Crystal; Space group; System; Method; Remark; Result
Na6WP4; P63mc; holes; r²SCAN+SOC; The undoped crystal's own electrons and holes change the coefficient by 10 μV/K or more up to 10¹⁸ per cm³ at 900 K, and the second set's often at heavier doping and lower temperature too. Those values hang on the gap, and on giving electrons and holes the same relaxation time. r2SCAN usually makes a gap too narrow. HSE06 gives these bands a gap of 1.80 eV; "Seebeck coefficient at 900 K and a carrier concentration of 1e+18 cm⁻³ 769 uV/K; Seebeck coefficient at 900 K and a carrier concentration of 1e+19 cm⁻³ 613 uV/K; Seebeck coefficient at 900 K and a carrier concentration of 1e+20 cm⁻³ 415 uV/K; Seebeck coefficient at 900 K and a carrier concentration of 1e+21 cm⁻³ 219 uV/K"
LiYPt2Ga2; P-3m1; -; r2SCAN; -; "yttrium 4d occupation number per atom 1.9; centroid of the occupied Y 4d PDOS (EF = 0) -2.78 eV; platinum 5d occupation number per atom 9.0; centroid of the occupied Pt 5d PDOS (EF = 0) -3.61 eV; gallium 4s occupation number per atom 1.2; centroid of the occupied Ga 4s PDOS (EF = 0) -6.83 eV"
R-3c Fe2O3(01-12) on P63mc ZnO(11-20); -; -; r²SCAN+rVV10; -; "W_sep 2.17 J/m2; minimum interfacial distance 1.95 Å; potential step due to the interface dipole 0.110 eV"
GaH4Br; #1; -; r²SCAN+rVV10; -; "electron effective mass along a 0.69 m_0; electron effective mass m* along a direction tilted 2° from the reciprocal axis b* 1.5 m_0; electron effective mass at 2° from the normal to the ab plane 2.7 m_0"
TaFe3; #160; -; r2SCAN; -; "product of resistivity and electron mean free path along the least favourable axis 18.9 ×10⁻¹⁶ Ω m²; degree of transport spin polarisation -20 %"
Cd4TeSe3; #25; -; GW (G₀W₀@HSE06); -; calculated band gap 1.7 eV
SrLaAlO4; #107; at 300 K; r2SCAN; -; "median heat-carrier MFP 52 nm; median speed of heat-carrying phonons 3.6 km s⁻¹; thermal-conductivity-weighted median phonon lifetime 13 ps"
Rb4KTl3I8; #166; -; r²SCAN+rVV10; -; "electric field gradient (EFG) Vzz at potassium nuclei 0.23 ×10²¹ V/m²; potassium electric field gradient (EFG) asymmetry parameter 0.00; K quadrupolar coupling magnitude 0.341 MHz; K NQR frequency ν_NQR (highest line) 0.171 MHz; electric field gradient (EFG) Vzz at thallium nuclei 1.03 ×10²¹ V/m²; thallium electric field gradient (EFG) asymmetry parameter 0.15"
CsGeSe2; #12; -; r²SCAN+rVV10; -; "density ρ 4.29 g/cm3; decomposition energy ΔEd (compound minus competing phases) 45 meV per atom; cohesive energy of the solid 3.40 eV per atom"
Fm-3m Al(111) on R-3m Cs2O(0001); -; -; r²SCAN+rVV10; -; "minimum interfacial distance 3.82 Å; potential step due to the interface dipole 2.41 eV"
O3-NaRhO2; R-3m; interstitial Na; HSE06; further charges may be stable; "(+/0) defect level above the top of the valence band 2.35 eV; (+/0) defect level below the bottom of the conduction band 0.86 eV"
Pb/CdSe(0001) Schottky contact; -; -; r²SCAN with HSE06 band edges; "this method failed a lab check: a barrier's change between two contacts on one III–V crystal; this method failed a lab check: a barrier's change between two nitrides or other such compounds on Si or Ge"; "n-type Schottky barrier -0.248 eV; p-type Schottky barrier 1.66 eV"